Computed values

Hf2 O6 Pb1 Sn1 (P4/mmm) was studied in MACE-MPA-0 (machine-learned potential), where its unit cell volume equals 143.0 Å³ and its number of formula units Z equals 1.